{"compound": "monoclinic Y2PdGe", "space_group": "P2_1/m", "method": "DFT-r2SCAN", "shear modulus [GPa]": 43.9, "elastic modulus [GPa]": 113, "Poisson's ratio σ": 0.28, "ρ [g/cc]": 6.44, "bulk modulus under hydrostatic loading [GPa]": 86.2, "universal anisotropy index A^U": 0.59}
{"compound": "orthorhombic ZrWMn", "space_group": "Imma", "method": "DFT-r2SCAN", "shear modulus [GPa]": 79.2, "elastic modulus [GPa]": 206, "Poisson's ratio σ": 0.30, "ρ [g/cc]": 10.8, "bulk modulus under hydrostatic loading [GPa]": 168, "universal anisotropy index A^U": 0.23}
{"compound": "orthorhombic TaCo2B4", "space_group": "Immm", "method": "DFT-r2SCAN", "shear modulus [GPa]": 213, "elastic modulus [GPa]": 522, "Poisson's ratio σ": 0.22, "ρ [g/cc]": 9.72, "bulk modulus under hydrostatic loading [GPa]": 313, "universal anisotropy index A^U": 0.04}
{"compound": "tetragonal Fe2Rh3Zn", "space_group": "P4/mmm", "method": "DFT-r2SCAN", "shear modulus [GPa]": 102, "elastic modulus [GPa]": 263, "Poisson's ratio σ": 0.29, "ρ [g/cc]": 10, "bulk modulus under hydrostatic loading [GPa]": 210, "universal anisotropy index A^U": 0.25}
{"compound": "La4Zn3Si5", "space_group": "P-6m2", "method": "DFT-r2SCAN", "shear modulus [GPa]": 58.5, "elastic modulus [GPa]": 142, "Poisson's ratio σ": 0.21, "ρ [g/cc]": 5.55, "bulk modulus under hydrostatic loading [GPa]": 81.1, "universal anisotropy index A^U": 0.07}
{"compound": "orthorhombic La2Mg5Ag5", "space_group": "Pmmm", "method": "DFT-r2SCAN", "shear modulus [GPa]": 25.3, "elastic modulus [GPa]": 66.4, "Poisson's ratio σ": 0.31, "ρ [g/cc]": 5.75, "bulk modulus under hydrostatic loading [GPa]": 58.3, "universal anisotropy index A^U": 0.19}
{"compound": "Cu2MgO4", "space_group": "I41/a", "method": "DFT-r2SCAN", "shear modulus [GPa]": 70.9, "elastic modulus [GPa]": 183, "Poisson's ratio σ": 0.29, "ρ [g/cc]": 5.33, "bulk modulus under hydrostatic loading [GPa]": 144, "universal anisotropy index A^U": 0.45}
{"compound": "monoclinic Zr4CoPdP2", "space_group": "Pm", "method": "DFT-r2SCAN", "shear modulus [GPa]": 78.0, "elastic modulus [GPa]": 200, "Poisson's ratio σ": 0.28, "ρ [g/cc]": 7.04, "bulk modulus under hydrostatic loading [GPa]": 151, "universal anisotropy index A^U": 0.38}